CuNa2NiO4 (space group #10) by PBEsol+DMFT => electronic heat capacity coefficient γ 27.032 mJ/(mol K²)
ZrVSb, (100) film, about 8 Å thick (on the ordered crystal's own axes) by PBEsol+DMFT => electronic heat capacity coefficient γ 6.048 mJ/(mol K²)
Ru2Ag (space group P-6m2) by PBEsol+DMFT => electronic heat capacity coefficient γ 10.134 mJ/(mol K²)
CuSrCa2O4 (space group #65), constrained to the Ca2CdCuO4 lattice by PBEsol+DMFT => electronic heat capacity coefficient γ 1.544 mJ/(mol K²)